According to AM05, double perovskite Sr2CuWO6 (remark: other calculations of this phase find no net moment) has a total magnetic moment of 0.79 μB per formula unit.